Calculated properties

We ran PBEsol+DMFT on Pd2PtNi9 (space group P4/mmm) and found that its linear specific heat coefficient γ is 194.3 mJ/(mol K²).
When VAgGa2 (space group P4/mmm) is calculated with PBEsol+DMFT, the linear specific heat coefficient γ is 5.004 mJ/(mol K²).
When niobium phosphide (NbP4) (space group C2/c) is calculated with PBEsol+DMFT, the linear specific heat coefficient γ is 5.730 mJ/(mol K²).
We ran PBEsol+DMFT on titanium nickel gallium nitride (Ti4NiGaN2) (space group P-6m2) (-1.5% uniaxial deformation along [1-100], cell otherwise fixed) and found that its linear specific heat coefficient γ is 16.400 mJ/(mol K²).
When nickel tantalum hydride (NiTa2H12) (space group P-1) is calculated with PBEsol+DMFT, the linear specific heat coefficient γ is 4.51 mJ/(mol K²).
We ran PBEsol+DMFT on γ-MoC (space group P-6m2) (-0.75% biaxial strain in the (0001) plane) and found that its linear specific heat coefficient γ is 0.998 mJ/(mol K²). Experiment gives unstrained MoC (phase not stated) a Sommerfeld coefficient of 4.4 mJ/(mol K²) (nearly stoichiometric, composition closest to 1:1).
When the (001) facet of iron palladium antimonide (FePdSb4) (space group P2_1/c) (slab thickness = 6.4 Å) is calculated with PBEsol+DMFT, the linear specific heat coefficient γ is 10.560 mJ/(mol K²).
We ran PBEsol+DMFT on the (110) facet of zirconium titanium carbide (ZrTi2C3) (space group I4/mmm) (slab thickness = 4.4 Å) and found that its linear specific heat coefficient γ is 3.210 mJ/(mol K²).